Calculated properties

TlPbIrO4 in Imma, #74; DFT (r2SCAN); mean atoms-in-molecules (AIM) charge on Tl: 0.76 e; mean atoms-in-molecules (AIM) charge on Pb: 1.56 e; mean atoms-in-molecules (AIM) charge on Ir: 1.78 e; mean atoms-in-molecules (AIM) charge on O: -1.02 e
Pr3MnBi5 in P6_3/mcm, #193; r2SCAN+rVV10; imaginary part of the interband dielectric function at 0.5 eV: 63; imaginary part of the interband dielectric function at 0.75 eV: 40; imaginary part of the interband dielectric function at 1 eV: 20; imaginary part of the interband dielectric function at 1.25 eV: 21; imaginary part of the interband dielectric function at 1.5 eV: 23; imaginary part of the interband dielectric function at 2 eV: 21
Cs2NaInBr3Cl3 in Fmm2, #42; r2SCAN+D3(BJ); highest Γ-point phonon frequency of the simulation cell: 262.7 cm-1
WRhCu2 in P4/mmm; HISS (remark: doubtful: it relaxed to a cell whose proportions differ from the given one's by over 8%); V/N: 13 Å³ per atom
HfPdPt6 in P4/mmm, #123; DFT (r2SCAN); worst-axis ρ0λ: 9.22 ×10⁻¹⁶ Ω m²
Ca2PN3 in Cmce; r2SCAN + spin-orbit coupling; spin splitting ΔEVB: 0.00 meV; valence-band spin-splitting coefficient α: 0.00 eV Å; spin splitting ΔCB: 0.00 meV; coefficient α of the linear-in-k spin splitting in the conduction band: 0.00 eV Å
Fd-3m LaNi2(100) on I-42m Cu2ZnGeS4(001); r2SCAN+rVV10 (remark: this method failed a lab check: work of separation); work of separation: 2.71 J m⁻²
iridium sesquisulfide in Pbcn, #60, vanadium at the Ir position; r2SCAN with HSE06 band edges; ZPL energy for electron capture by the 0 charge state: 0.90 eV; relaxation energy E_rel (electron capture, initial charge 0): 0.33 eV; average phonon energy for electron capture in charge state 0: 28 meV; lower-bound estimate of the Huang–Rhys parameter S for electron trapping in charge state 0: 11.7; classical barrier for nonradiative electron capture in the 0 charge state: 0.25 eV; peak emission energy Eem for electron capture at charge 0 (if radiative): 0.57 eV
MoRhIr2 in Amm2, #38; DFT (r2SCAN); ratio of absorption cross-section to particle volume for a small sphere suspended in water at wavelengths of 400 to 700 nm: 5.7 μm²/μm³; ratio of absorption cross-section to particle volume for a small sphere suspended in water at wavelengths of 700 to 1350 nm: 3.0 μm²/μm³
SrNi2V2O8(110) surface in I4_1cd, #110, outermost layer half a plane of O, subsurface O (out of NiV2O4), NiV2O3 (out of NiV2O4), half a plane of O, O, Sr2Ni2O2, O and 2 O, from the bulk band edges; hybrid DFT (HSE06); conduction band minimum below the vacuum level: 4.9 eV
RbKNaBi in P6_3mc, #186; DFT (PBEsol); frequency of the lowest Γ-point optical mode (negative values denote imaginary frequencies): 29.64 cm-1; reflectance R at λ = 589 nm: 36.86 %; optical constant n at 589 nm: 2.387; k (589 nm): 1.911; optical constant n at 193 nm: 0.865; k (193 nm): 0.850
In0.0625Al0.875Ga0.0625N/AlN heterostructure on a (0001) AlN substrate; HSE06 + spin-orbit coupling (remark: this method failed a lab check: barrier for holes); valence band lineup (In0.0625Al0.875Ga0.0625N measured from AlN): 0.236 eV